DFT results

RbAlW2O8 in P-1 by DFT-r2SCAN -> magnetic moment 0.00 μB/formula unit
Ce2Co3Si5 in Ibam by DFT-r2SCAN (remark: the magnetic order is undecided) -> magnetic moment 0.00 μB/formula unit